Simulation summary

Calculations on Pb₃SeTe₂ in P3̄m1, trigonal with DFT (PBEsol) yield a cell volume V of 190.0 Å³ and a number of formula units Z of 1.
With r2SCAN+rVV10, we obtain for AlCdSbS in Pca2₁, orthorhombic a cell volume V of 427.0 Å³ and a number of atoms in the cell of 16.
Calculations on LiCu4B10C10N10I5 in Pm with r2SCAN+rVV10 yield a cell volume (80 atoms) of 1178 Å³.
Calculations on SnSe₂ in Fd3̄m, cubic with DFT (PBE) yield a unit cell volume (Z = 16) of 1346 Å³.
With SevenNet-l3i5 (machine-learned potential), we obtain for SiS2O6 in P21/c a unit cell volume of 234.5 Å³ and a number of atoms in the cell of 18.
Calculations on Xe in Im-3m with HSE06+D3 yield a unit-cell volume of 145.1 Å³ and a number of atoms in the cell of 2.
Calculations on Al₃YN₄ in Pm3̄m, cubic with PET-OMat-S (machine-learned potential) yield a unit cell volume (8 atoms) of 84.18 Å³.
Calculations on BSCl in P3̄m1, trigonal with optB86b-vdW yield a unit cell volume (Z = 2) of 99.96 Å³.
With MACE-MPA-0 (machine-learned potential), we obtain for CuIrSrO₅ in C2/c, monoclinic a unit cell volume of 423.5 Å³, a number of formula units Z of 4 and a volume per atom of 13.23 Å³.
Calculations on Al₂SeS in R3m, rhombohedral with r2SCAN+rVV10 yield a unit cell volume (hexagonal axes) of 559.5 Å³, a number of formula units Z of 6 and a volume per atom of 23.31 Å³.
Calculations on KRh4Zn2As2 in P4/mmm with r2SCAN meta-GGA yield a unit cell volume (9 atoms) of 159.0 Å³ and a volume per atom of 17.67 Å³.
Calculations on GaAlN₂ in P3m1, trigonal with PW91 yield a unit cell volume of 45.55 Å³ and a number of formula units Z of 1.
Calculations on RbBrCl₂ in R3̄m, rhombohedral with HISS yield a volume of the unit cell (hexagonal axes, 12 atoms) of 374.1 Å³ and a volume per atom of 31.17 Å³.
With MS-B86bl, we obtain for Sn2Ge3Te5 in Immm a volume of the unit cell (20 atoms) of 567.3 Å³.
Calculations on Sc2Ta2BC2 in P1 with r2SCAN meta-GGA yield a conventional cell volume (Z = 2) of 196.5 Å³ and a volume per atom of 14.03 Å³.
With r2SCAN meta-GGA, we obtain for Zn₃S₃O₈ in C2, monoclinic a volume of the conventional unit cell of 407.1 Å³ and a number of formula units Z of 2.
With Hartree-Fock, we obtain for NaKO in Cmce, orthorhombic a unit cell volume (Z = 8) of 480.0 Å³.
Calculations on UCdKCl₆ in P3̄1c, trigonal with r2SCAN+U yield a conventional cell volume (Z = 2) of 577.1 Å³.
With rev-vdW-DF2, we obtain for HgSbF₃ in R3m, rhombohedral a unit-cell volume (hexagonal axes) of 328.1 Å³ and a number of atoms in the cell of 15.
Calculations on V₂B₂O₅ in Pna2₁, orthorhombic with r2SCAN+U yield a volume of the conventional unit cell (Z = 4) of 322.6 Å³.
Calculations on SnSr₂Si₂ in P2/m, monoclinic with HSE06 hybrid DFT yield a volume of the conventional unit cell of 135.1 Å³ and a number of atoms in the cell of 5.
With r2SCAN meta-GGA, we obtain for HgS in P63mc a unit cell volume (Z = 10) of 523.4 Å³ and a volume per atom of 26.17 Å³.
With SevenNet-0 (machine-learned potential), we obtain for ordered Hf₀.₅Zr₀.₅O₂ in Cmmm, orthorhombic a volume of the unit cell of 156.4 Å³, a number of atoms in the cell of 12 and a volume per atom of 13.03 Å³.
Calculations on Ta3Mo3C in P4/mmm with r2SCAN meta-GGA yield a volume of the unit cell (7 atoms) of 107.0 Å³ and a volume per atom of 15.29 Å³.
Calculations on rock-salt GeSe with r2SCAN meta-GGA yield a unit cell volume (Z = 4) of 177.4 Å³.
Calculations on Y2Pt5Cu2Zn in P4/mbm with r2SCAN meta-GGA yield a unit cell volume (Z = 2) of 330.4 Å³ and a volume per atom of 16.52 Å³.
With PET-OMat-S (machine-learned potential), we obtain for MgAs₄ in P2₁/c, monoclinic a unit cell volume (Z = 2) of 240.5 Å³ and a volume per atom of 24.05 Å³.
With HSE06 hybrid DFT, we obtain for BiCd2BF4 in I-4 a unit cell volume of 814.4 Å³, a number of formula units Z of 4 and a volume per atom of 25.45 Å³.
Calculations on Mo₂W₃Hf₃N₈ in Pm, monoclinic with r2SCAN meta-GGA yield a conventional cell volume of 171.1 Å³ and a number of atoms in the cell of 16.
With r2SCAN meta-GGA, we obtain for BeS in P6₃mc, hexagonal a cell volume V (Z = 4) of 115.5 Å³.
With r2SCAN+rVV10, we obtain for Be2(NH3)B2N2F4 in P1 a cell volume V of 281.1 Å³, a number of atoms in the cell of 28 and a volume per atom of 10.04 Å³.
With DFT (PBEsol), we obtain for Ag₄NiMgSi₂S₈ in Amm2, orthorhombic a conventional cell volume of 638.9 Å³ and a number of atoms in the cell of 32.